formula	space group	functional	result
KLiHfTe3	Cmcm	r²SCAN, harmonic, at constant volume	molar heat capacity at constant volume at 298 K (harmonic, r²SCAN) 141.6 J/(mol K)
Y3PbS4	Pm-3m	DFT (PBEsol)	mean coefficient of linear thermal expansion at T = 300 K 14.09 ×10⁻⁶ K⁻¹; Grüneisen γ(300 K) 2.037; isobaric heat capacity C_p at T = 300 K 194.40 J/(mol K); S_298.15 280.40 J/(mol K)